Calculations on BaBi2O5 (Cmcm) with r²SCAN + spin-orbit coupling (remark: The undoped crystal's own electrons and holes change the coefficient by 10 μV/K or more up to 10²⁰ per cm³ at 300 K, up to 10²¹ at 600 K and up to 10²¹ at 900 K, and the second set's often at heavier doping and lower temperature too. Those values, of which some even have their sign reversed, hang on the overlap, and on giving electrons and holes the same relaxation time. r2SCAN can close a real gap. HSE06 gives these bands no gap) yield an intrinsic Saa(300 K) of 53 μV/K, an intrinsic Saa(600 K) of 58 μV/K, an intrinsic Saa(900 K) of 51 μV/K, an undoped thermopower at 300 K with ∇T along b of -50 μV/K, an undoped thermopower at 600 K with ∇T along b of -33 μV/K and an undoped thermopower at 900 K with ∇T along b of -29 μV/K.

Calculations on the tantalum oxide Ta2O5 (Cm) with r2SCAN yield a tantalum phonon band centre of 181 cm-1 and an oxygen phonon band centre of 476 cm-1.

With PBEsol, we obtain for YLi2Sn2 (P4/nmm) (remark: doubtful) a mean density of states in a window of roughly ±0.2 eV centred on EF of 0.373 states/eV per atom.

With r²SCAN+rVV10, we obtain for NaBrF6 (C2/m) a formation energy per atom of -1.5 eV atom⁻¹.

With r²SCAN+rVV10, we obtain for the scandium hafnium antimonide Sc5HfSb6 (C2/m) a bulk elastic modulus of 78 GPa.

With r2SCAN, we obtain for TiO (P-6m2) a density of 5.528 g/cm3, an average nearest-neighbor distance ⟨dNN⟩ of 2.146 angstrom, a lattice parameter a of 2.804 angstrom, a c-axis lattice parameter of 2.818 angstrom and an average nearest-neighbor distance at the 6-coordinate O site of 2.146 angstrom. In experiments on TiO (phase not stated), the density is 4.88 g/cm³.

With r2SCAN, we obtain for Cs7Ca4(N3)15 (P-1) an effective mass of electrons of 5.20 m0.

With r²SCAN with HSE06 band edges, we obtain for zirconium on the yttrium site (Zr_Y) in yttrium cobalt oxide YCoO3 (Pnma) (assuming phase equilibrium with the bulk decomposition products) a defect formation enthalpy with the Fermi energy at midgap of 0.24 eV.

Calculations on spinel-type K2Cd(CN)4 with revPBE+D3 yield a single-crystal elastic constant C33 of 18.7 GPa, a single-crystal elastic constant C44 of 2.0 GPa and a single-crystal elastic constant C66 of 2.0 GPa.

Calculations on HfCuSn intermetallic (P4/nmm) with vdW-DF-C09 yield a mean density of states in a window of roughly ±0.4 eV centred on EF of 0.414 states/eV per atom.

With r2SCAN, we obtain for the (01-18) surface of La4N3S (R-3m) a work function Φ of 1.6 eV.

With r2SCAN, we obtain for the cobalt gold silicide Co3AuSi6 (R-3m) a shear modulus of 47.5 GPa, a Young's modulus of elasticity of 130 GPa, a Poisson's ratio of 0.37, a density of 6.71 g/cm3, a bulk modulus −V(∂P/∂V) of 167 GPa and an elastic anisotropy index Aᵁ of 1.9.